Within DFT (r2SCAN), Au3Ca2Sb in Pmm2 is found to have a visible light transmittance of a 10 nm film of 37 %, a width of the energy range where the principal components of Re ε differ in sign of 0.00 eV and an average interband ε₂ between 800 and 2500 nm of 11. tundrite C2Ce2Na2O12SiTi was studied in r2SCAN+U, where its electron effective mass equals 8.80 m₀. CaGa2Mg2 in I4/mmm was studied in DFT (r2SCAN), where its formation energy equals -0.4 eV atom⁻¹. The (010) surface of Li2MnO8S2 in P21/c (terminated by O (out of LiO2) over SO, LiO (out of LiO2) and O, from the bulk band edges) was studied in r2SCAN+U, where its surface ionization potential (IP) equals 8.0 eV. RbKVSeS2 in C2/m was studied in r2SCAN+rVV10, where its electron DOS effective mass equals 2.8 m₀, its NC (300 K) equals 1.2e+20 cm^-3, its energy offset of the second conduction band from the first equals 0.41 eV, its hole effective mass equals 4.0 m₀, its density of states effective mass of holes equals 8.9 m₀ and its effective density of states in the valence band at 300 K equals 6.7e+20 cm^-3. Within EAM (force field), Mo2W7 in P-3m1 is found to have a lowest ω_opt(Γ) (< 0 if imaginary) of 107.3 cm⁻¹. Within DFT-PBEsol, AlInMgTe4 in I-4 (-2% axial strain in the [100] direction) (remark: without LO-TO splitting) is found to have a highest optical phonon frequency at Γ of 323 cm⁻¹. epsilon-CW2 was studied in DFT (r2SCAN), where its average linear thermal expansion coefficient at 100 K equals 3.6 ppm/K, its average linear thermal expansion coefficient at 200 K equals 4.8 ppm/K, its average linear thermal expansion coefficient at 300 K equals 5.5 ppm/K, its average linear thermal expansion coefficient at 400 K equals 5.9 ppm/K, its average linear thermal expansion coefficient at 500 K equals 6.1 ppm/K and its average linear thermal expansion coefficient at 700 K equals 6.4 ppm/K. As measured, CW2 (β) has a linear thermal expansion coefficient of 6 10⁻⁶/K (298 to 1073 K).